Simulation summary

[r2SCAN] MgPd2Au3 [P-1]: E_form = -0.35 eV/atom
[r2SCAN] K2Pt(CN)4 [Pccn]: E_form = -0.27 eV/atom
[r2SCAN] CrFeB3 [Cmcm]: E_form = -0.31 eV/atom
[r2SCAN+U] KSr2Ni2O6 [P-1]: E_form = -1.83 eV/atom
[r2SCAN] ScFe6In6 [Immm]: E_form = -0.04 eV/atom
[r2SCAN+rVV10] Sr6SeS5 [C2/m]: E_form = -2.47 eV/atom
[r2SCAN] Cd6ZnSe3Te4 [Cm]: E_form = -0.64 eV/atom
[HSE06] CoNiO3 [R-3]: E_form = -1.11 eV/atom